Simulation summary

* RuO3 (Immm, orthorhombic): r2SCAN+rVV10 net magnetic moment μ 0.09 Bohr magnetons per atom
* FeNF2 (C2/m, monoclinic): r2SCAN+U+rVV10 net magnetic moment μ 1.00 Bohr magnetons per atom
* Be2CON2 (P63/mmc): r2SCAN+rVV10 net magnetic moment μ 0.00 Bohr magnetons per atom
* Sr2MnO3 (Pmn21): r²SCAN net magnetic moment μ 0.00 Bohr magnetons per atom
* FeScSe3 (P-1, triclinic): r2SCAN+rVV10 net magnetic moment μ 0.00 Bohr magnetons per atom
* ordered Mg0.5Hg0.375Zn0.125SiP2 (I-4, tetragonal): r2SCANh net magnetic moment μ 0.00 Bohr magnetons per atom
* LiFeF6 (R-3), +5.4% shear strain between [0001] and [11-20]: HSE net magnetic moment μ 0.38 Bohr magnetons per atom
* ordered PbZr0.5Ti0.5O3 (P4mm, tetragonal): HSE net magnetic moment μ 0.00 Bohr magnetons per atom
* VTe2 (R3m): r2SCAN+rVV10 net magnetic moment μ 0.00 Bohr magnetons per atom
* Fe6Rh5Ir (Immm, orthorhombic): r²SCAN net magnetic moment μ 2.21 Bohr magnetons per atom
* MnPd6Zn5 (Cmmm, orthorhombic): r²SCAN net magnetic moment μ 0.00 Bohr magnetons per atom
* NaBr2Cl (Pnma): r2SCAN+rVV10 net magnetic moment μ 0.00 Bohr magnetons per atom
* LaCmBr3Cl3 (P-6, hexagonal), -3% uniaxial strain parallel to [11-20]: HSE net magnetic moment μ 0.88 Bohr magnetons per atom
* Co5Ga6 (Immm, orthorhombic): GGA-PBEsol net magnetic moment μ 0.00 Bohr magnetons per atom
* TaAs2 (C2/m, monoclinic): r²SCAN net magnetic moment μ 0.00 Bohr magnetons per atom
* HfVNi2Ge2 (Pmm2, orthorhombic), (1,1) superlattice: LAK net magnetic moment μ 0.34 Bohr magnetons per atom
* Mn4AuAl5 (P4/mmm, tetragonal): r²SCAN net magnetic moment μ 1.09 Bohr magnetons per atom
* arsenopyrite-type RuAsS: r2SCAN+rVV10 net magnetic moment μ 0.00 Bohr magnetons per atom
* Mn5CuAl6 (Cmmm, orthorhombic): r²SCAN net magnetic moment μ 0.24 Bohr magnetons per atom
* cubic Laves phase PuAl2: r²SCAN (remark: not the ground state) net magnetic moment μ 1.90 Bohr magnetons per atom
* RbEuCr2O8 (C2/m, monoclinic): r²SCAN net magnetic moment μ 0.50 Bohr magnetons per atom
* URu2Si2 (I4/mmm, tetragonal): r²SCAN net magnetic moment μ 0.47 Bohr magnetons per atom
* RbAgPuSeS2 (P21/m): r2SCAN+rVV10 net magnetic moment μ 0.67 Bohr magnetons per atom
* BaGd2CuO5 (Pnma): r2SCANh (remark: in its own antiferromagnetic order) net magnetic moment μ 0.00 Bohr magnetons per atom